Calculated properties

[r2SCAN+rVV10] NaLi2As in #225: total spin moment = 0.00 μB per formula unit